crystal	space group	method	remark	result
BaFeO2Br	No. 12	r2SCAN+U	-	volume of the conventional unit cell 430.2 Å³; number of formula units Z 4
Ta2VFe2Co	No. 12	r2SCAN meta-GGA	doubtful	volume of the conventional unit cell (Z = 2) 163.5 Å³
La2MnVO6	C2/m	r2SCAN+rVV10	-	volume of the conventional unit cell (Z = 2) 243.4 Å³; volume per atom 12.17 Å³
Al3Ga	Pm-3m	MACE-MPA-0 (machine-learned potential)	-	volume of the conventional unit cell 66.98 Å³; number of atoms in the cell 4
delafossite CuInO2	R-3m	PET-OMat-S (machine-learned potential)	-	volume of the conventional unit cell (hexagonal axes) 170.9 Å³; number of formula units Z 3
Au3In5Sb	No. 44	DFT (PBEsol)	-	volume of the conventional unit cell 426.6 Å³; number of formula units Z 2
Be2Zn2Te3S	No. 8	PET-OMat-S (machine-learned potential)	-	volume of the conventional unit cell 380.7 Å³; number of atoms in the cell 16
CaMg2Ag2	No. 139	PET-OMat-S (machine-learned potential)	-	volume of the conventional unit cell 238.3 Å³; number of atoms in the cell 10
CoNi3Al4	No. 123	PET-OMat-S (machine-learned potential)	-	volume of the conventional unit cell 95.54 Å³; number of formula units Z 1; volume per atom 11.94 Å³
Cs2Ag2TiS4	No. 132	r2SCAN+rVV10	-	volume of the conventional unit cell (Z = 2) 490.3 Å³; volume per atom 27.24 Å³
Ac4AsPH4Br2	C2/m	TM	-	volume of the conventional unit cell (Z = 2) 530.7 Å³; volume per atom 22.11 Å³
Ti3Ni2Rh2As4	No. 6	r2SCAN meta-GGA	-	volume of the conventional unit cell 168.0 Å³; number of formula units Z 1; volume per atom 15.27 Å³
Cd2HgS3	No. 44	DFT (PBEsol)	-	volume of the conventional unit cell (12 atoms) 300.5 Å³; volume per atom 25.04 Å³
Ac4SbS3	No. 139	r2SCAN meta-GGA	-	volume of the conventional unit cell 501.3 Å³; number of atoms in the cell 16; volume per atom 31.33 Å³
Ca2ScPt7P3	No. 119	SevenNet-l3i5 (machine-learned potential)	-	volume of the conventional unit cell (Z = 2) 453.8 Å³
Ag2PdAu9	No. 12	DFT (PBEsol)	-	volume of the conventional unit cell (Z = 2) 400.4 Å³; volume per atom 16.68 Å³
CaGeSe2	No. 6	SCAN+rVV10	-	volume of the conventional unit cell (Z = 1) 99.86 Å³; volume per atom 24.97 Å³
Sn5MgO6	No. 99	PBE+D3(BJ)	-	volume of the conventional unit cell (12 atoms) 208.0 Å³
Mg2Hg4S5Se	No. 156	MACE-MPA-0 (machine-learned potential)	-	volume of the conventional unit cell 317.4 Å³; number of atoms in the cell 12
YTeBr	No. 129	vdW-DF2	-	volume of the conventional unit cell (Z = 2) 181.8 Å³; volume per atom 30.30 Å³
AuSe	No. 225	PBE+D4	-	volume of the conventional unit cell (8 atoms) 160.2 Å³
MgBeZn2S4	No. 121	DFT (PBEsol)	-	volume of the conventional unit cell 297.4 Å³; number of atoms in the cell 16; volume per atom 18.59 Å³
TiRh2Ge	No. 139	OFR2	-	volume of the conventional unit cell (8 atoms) 111.6 Å³
CuAlS2	No. 26	r2SCAN meta-GGA	-	volume of the conventional unit cell (Z = 2) 146.8 Å³; volume per atom 18.35 Å³
Na2LiRhH6	No. 164	r2SCAN meta-GGA	-	volume of the conventional unit cell (10 atoms) 115.2 Å³; volume per atom 11.52 Å³
LaPd3Ga2	P6/mmm	r2SCAN meta-GGA	-	volume of the conventional unit cell (Z = 1) 109.7 Å³
RbBr3	P-1	PET-OMAD-S (machine-learned potential)	-	volume of the conventional unit cell (8 atoms) 324.3 Å³
C14H9O10S2Yb	No. 2	r2SCAN+rVV10	-	volume of the conventional unit cell 752.4 Å³; number of formula units Z 2
CsInCl3	No. 87	r2SCAN meta-GGA	-	volume of the conventional unit cell (100 atoms) 3238 Å³
NbMoAs4	C2/m	PET-OMat-S (machine-learned potential)	-	volume of the conventional unit cell 200.6 Å³; number of atoms in the cell 12
Mg6RhAg2	P-3m1	DFT (PBEsol)	-	volume of the conventional unit cell 163.2 Å³; number of formula units Z 1
NiSe	P42/mmc	DFT (PBEsol)	-	volume of the conventional unit cell (Z = 2) 72.62 Å³